r2SCAN gives Cr3PdB3 in Cmcm, No. 63 an energy above the convex hull of 191 meV/atom, an atomisation energy per atom of 4.93 eV per atom, a density of states at the Fermi energy of 0.35 per eV per atom, a γ_band of 5.74 mJ/(mol K²) and a density of 6.96 g cm⁻³. r2SCAN predicts that Zr4SiAs in P4/mcc has an energy above the convex hull of 16 meV/atom, an atomisation energy per atom of 5.98 eV per atom, a density of states at the Fermi energy of 0.33 per eV per atom, a γ_band of 4.62 mJ/(mol K²) and a density of 6.61 g cm⁻³. r2SCAN gives Rh2Pd3Pt2 in C2/m, No. 12 an energy above the convex hull of 36 meV/atom, an atomisation energy per atom of 4.93 eV per atom, a density of states at the Fermi energy of 1.00 per eV per atom, a γ_band of 16.59 mJ/(mol K²), a density of 14.64 g cm⁻³ and a DFT+SOC formation energy of 0.007 eV per atom. r²SCAN+rVV10 gives SnSiTe3 in P-31m an energy above the convex hull of 0.0 meV/atom, an atomisation energy per atom of 3.35 eV per atom, a density of states at the Fermi energy of 0.40 per eV per atom, a γ_band of 4.75 mJ/(mol K²), a density of 5.59 g cm⁻³ and a DFT+SOC formation energy of -0.185 eV per atom. r2SCAN predicts that Ba2Mg2Zn15 in R-3m has an energy above the convex hull of 68 meV/atom, an atomisation energy per atom of 1.72 eV per atom, a density of states at the Fermi energy of 0.39 per eV per atom, a γ_band of 17.5 mJ/(mol K²) and a density of 6.28 g cm⁻³. r2SCAN predicts that Pd4PtIn in Cmmm, No. 65 has an energy above the convex hull of 23 meV/atom, an atomisation energy per atom of 4.41 eV per atom, a density of states at the Fermi energy of 0.90 per eV per atom, a γ_band of 12.78 mJ/(mol K²), a density of 13 g cm⁻³ and a DFT+SOC formation energy of -0.320 eV per atom. r²SCAN+U gives CuPdO2 in Pmmm, No. 47 an energy above the convex hull of 60 meV/atom, a density of states at the Fermi energy of 0.14 per eV per atom, a γ_band of 1.28 mJ/(mol K²) and a density of 7.16 g cm⁻³. r²SCAN+rVV10 gives Pt2Te4Cl in R-3m, No. 166 an energy above the convex hull of 0.0 meV/atom, an atomisation energy per atom of 3.88 eV per atom, a density of states at the Fermi energy of 0.25 per eV per atom, a γ_band of 4.06 mJ/(mol K²), a density of 8.92 g cm⁻³ and a DFT+SOC formation energy of -0.498 eV per atom. r²SCAN+rVV10 gives La5GeS4 in I4/m, No. 87 an energy above the convex hull of 1 meV/atom, an atomisation energy per atom of 5.96 eV per atom, a density of states at the Fermi energy of 0.44 per eV per atom, a γ_band of 10.3 mJ/(mol K²) and a density of 5.64 g cm⁻³. r2SCAN predicts that Mn2Pt6Zn in P4_2/mnm, No. 136 has an energy above the convex hull of 47 meV/atom, an atomisation energy per atom of 5.19 eV per atom, a density of states at the Fermi energy of 0.49 per eV per atom, a γ_band of 10.44 mJ/(mol K²), a density of 16.77 g cm⁻³ and a DFT+SOC formation energy of -0.496 eV per atom. r2SCAN predicts that Pt2InSi2 in C2/m, No. 12 has an energy above the convex hull of 73 meV/atom, an atomisation energy per atom of 5.14 eV per atom, a density of states at the Fermi energy of 0.23 per eV per atom, a γ_band of 2.65 mJ/(mol K²), a density of 10.87 g cm⁻³ and a DFT+SOC formation energy of -0.502 eV per atom. r2SCAN gives Cu5Au4Al in P-1, No. 2 an energy above the convex hull of 10 meV/atom, an atomisation energy per atom of 3.80 eV per atom, a density of states at the Fermi energy of 0.29 per eV per atom, a γ_band of 6.8 mJ/(mol K²), a density of 13.22 g cm⁻³ and a DFT+SOC formation energy of -0.137 eV per atom.